DFT results

Compound	Space group	Method	Remark	Total magnetic moment [μB per formula unit]
ZnLaSi	P6̄m2	r²SCAN	-	0.00
CsPd3S4	P6/mmm	r²SCAN	-	1.00
tetragonal ferrous sulfide	-	r²SCAN	-	0.00
Cr₂SnO₄	Ama2	r²SCAN	another spin order may be lower	6.00
CaCu5-type Fe₅Gd	-	r²SCAN	-	5.08
InNb₃H	Ama2	r²SCAN	-	0.00
AlInZnO₄	Cmcm	r2SCANh	-	0.00
WVCrO₆	P4₂nm	r²SCAN	-	0.00
IrNaKF₆	P312	r²SCAN	-	1.00
C16H8Fe3N2O8S2	P-1	r2SCAN+rVV10	-	0.00
VSn3Se8	P-3m1	r²SCAN	another spin order may be lower	1.43
FeMn₃NbTi	P6₃mc	r²SCAN	-	0.00
GaInTe₃Se₂	Cm	r²SCAN	-	0.00
Ir₂YK₃O₉	P6₃/mmc	HSE	-	0.00
betaII-lithium iron silicate	-	HSE	-	0.00
ZrLiCsF₆	P6₃22	r²SCAN	-	0.00